Computed values

Calculations on LiCuSc2S4 in I-42m, no. 121 (on the lattice of LiCuSc2Se4) with SevenNet-0 (machine-learned potential) yield a lowest optical phonon frequency at Γ (imaginary shown as negative) of 47.53 cm⁻¹.

Calculations on 1T-niobium(IV) selenide (+1.2% uniaxial strain along [11-20]) with mBEEF yield an electronic density of states near the Fermi level (within about 0.2 eV) of 0.612 states/eV per atom and a mean magnitude of the group velocity on the Fermi surface of 4.444 10⁵ m/s.